| Crystal | Space group | Method | Result |
|---|---|---|---|
| CaYCu2Ge2 | P-3m1 | r2SCAN | absorptive part of the interband relative permittivity at 0.5 eV 28; absorptive part of the interband relative permittivity at 0.75 eV 31; absorptive part of the interband relative permittivity at 1 eV 32; absorptive part of the interband relative permittivity at 1.25 eV 37; absorptive part of the interband relative permittivity at 1.5 eV 23; absorptive part of the interband relative permittivity at 2 eV 15 |
| Mg3ZnIn8S16 | Pm | an optimally tuned hybrid with spin-orbit coupling | calculated band gap 2.4 eV |
| KTaB2O6 | Pmn21 | HSE06 | magnetic moment 0.0 μB per atom |
| Ag5MgSbO6 | P-31c | r2SCAN | u_rms,∥c(O, 298 K) 0.085 Å; square root of the mean-square displacement (MSD) of O along an axis normal to c at 298 K 0.092 Å |